## HgNpSnI₆ [P312, No. 149]
r²SCAN+rVV10 results
E above hull: 124 meV per atom
cohesive energy per atom: 2.72 eV per atom
mass density: 5.40 g/cm³
formation energy with SOC: -0.712 eV per atom

## C₁₅H₁₄N₂O₃ [C2/c, No. 15]
r²SCAN+rVV10 results
E above hull: 224 meV per atom
cohesive energy per atom: 5.06 eV per atom
mass density: 1.41 g/cm³

## BaCrThN₄ [P2₁/m, No. 11]
DFT-r2SCAN results
E above hull: 6 meV per atom
cohesive energy per atom: 5.61 eV per atom
mass density: 6.65 g/cm³
formation energy with SOC: -1.236 eV per atom

## C₁₄H₁₄N₄O₃S [P2₁, No. 4]
r²SCAN+rVV10 results
E above hull: 180 meV per atom
cohesive energy per atom: 4.99 eV per atom
mass density: 1.58 g/cm³

## ThFeH₆ [R3̄m, No. 166]
DFT-r2SCAN results
E above hull: 0.0 meV per atom
cohesive energy per atom: 3.50 eV per atom
mass density: 7.88 g/cm³
formation energy with SOC: -0.419 eV per atom

## CsTmS₂ [R3̄m, No. 166]
r²SCAN+rVV10 results
remark: 4f levels left out
E above hull: 0.0 meV per atom
mass density: 5.49 g/cm³

## Ca4BiNTe [Cmcm]
r²SCAN+rVV10 results
E above hull: 28 meV per atom
cohesive energy per atom: 4.09 eV per atom
mass density: 4.63 g/cm³
formation energy with SOC: -1.404 eV per atom

## PuP₄O₁₂ [C2/m, No. 12]
r²SCAN+U results
E above hull: 0.0 meV per atom
mass density: 4.16 g/cm³